Calculated properties

crystal, symmetry, functional, remark, result
Sr2AuP, #160, PBEsol, -, unit cell volume (hexagonal axes) 365.0 Å³; number of formula units Z 3
Cs3MoO3F3, #146, r2SCAN, -, "unit-cell volume (hexagonal axes, Z = 3) 646.8 Å³"
Rh4Ni, I4/mmm, r2SCAN, -, unit cell volume (Z = 2) 131.6 Å³
Be2Pr2GeO7, #113, PBEsol, not the ground state, unit cell volume (24 atoms) 278.2 Å³
CsRbGa2S4, #5, PBE, -, unit-cell volume 510.6 Å³; number of atoms in the cell 16
NaBaAgHfS4, #82, r2SCAN, -, unit cell volume 413.2 Å³; number of formula units Z 2
CaZrIr, #129, PBEsol, -, conventional cell volume (6 atoms) 144.3 Å³
KBiHf2O6, #123, PET-OMat-S (machine-learned potential), -, volume of the unit cell (Z = 1) 139.8 Å³
TlPbI3, #63, r2SCAN-L, -, unit cell volume 850.4 Å³; number of formula units Z 4; volume per atom 42.52 Å³
W2C, #62, PET-OMat-S (machine-learned potential), -, unit cell volume (Z = 4) 151.8 Å³
MgZrNi2, #225, LDA, -, unit cell volume (16 atoms) 227.0 Å³
BaCo2O3, P2/m, r2SCAN+rVV10, -, cell volume V 86.83 Å³; number of formula units Z 1
YSnSbO6, #150, HSE06, -, unit cell volume 344.0 Å³; number of formula units Z 3
VHf3S4Se4, P-3m1, PBE+D3(BJ), -, volume of the unit cell (12 atoms) 260.3 Å³
Hf3Ru4Ge, #47, r2SCAN, -, unit-cell volume (Z = 1) 128.2 Å³
Ga2AlAs3, Imm2, r2SCAN, -, conventional cell volume 273.6 Å³; number of atoms in the cell 12; volume per atom 22.80 Å³